Computed values

Formula & Space group & Method & Magnetic hardness parameter & Theoretical (BH)_max [kJ/m³] & Total spin magnetisation (μ₀M_spin) [T] \\
\hline
tetragonal Mn$_{2}$Fe$_{2}$Ni$_{2}$GaAl & P$\bar{4}$m2, No. 115 & r2SCAN+SOC & 0.38 & 98 & 0.77 \\
orthorhombic MnRu$_{3}$Al$_{2}$ & Cmmm, No. 65 & r2SCAN+SOC & 1.55 & 26 & 0.36 \\